With r²SCAN, we obtain for the (110) surface of Ni2TaAl (Fm-3m) (remark: on (110), N next to Ta, H to Ni and Ta) a barrier to splitting adsorbed NH3 in r2SCAN of 0.85 eV, an energy of NH3's fragments side by side in r2SCAN of -2.14 eV and a transition-state energy for splitting NH3 in r2SCAN of -0.622 eV.
Calculations on the (01-12) face of LaMgNi<sub>2</sub>Sn<sub>2</sub> (P-3m1) with r²SCAN (remark: on (01−12), nearest to La and Ni) yield a barrier to splitting adsorbed NH3 in r2SCAN of 0.57 eV and a transition-state energy for splitting NH3 in r2SCAN of -0.37 eV.
With r²SCAN, we obtain for the (131) face of CaCuGe<sub>3</sub> (Cmmm) (remark: on (131), N next to Ca, H to Ca and Ge) a barrier to splitting adsorbed NH3 in r2SCAN of 1.39 eV, a barrier to splitting gaseous NH3 in r2SCAN of 0.53 eV and a transition-state energy for splitting NH3 in r2SCAN of 0.529 eV.